Calculations on ZnSbAsO₆ [P3̄1c, no. 163] with r²SCAN yield an enthalpy of formation of -1.45 eV atom⁻¹.